Formula	Symmetry	Theory	Result
tetragonal Ta₂HfC₂Si	#107	r²SCAN	unit cell volume 174.0 Å³; number of atoms in the cell 12
rhombohedral Be₄SiC₃	#166	r²SCAN	unit cell volume (hexagonal axes, 24 atoms) 169.4 Å³